formula	symmetry	case	functional	result
Mo2MnTe4 (20-1) surface	C2/m	-	r²SCAN+rVV10	semilocal electron affinity χ = E_vac − EC 4.26 eV; surface ionization potential (semilocal DFT) 4.68 eV
TiCu2Ag2Se4	I-42m	constrained to the Ag2Cu2TiS4 lattice	MACE-MPA-0 (machine-learned potential)	min. optical phonon freq. at Γ (imag. as negative) 28.48 cm-1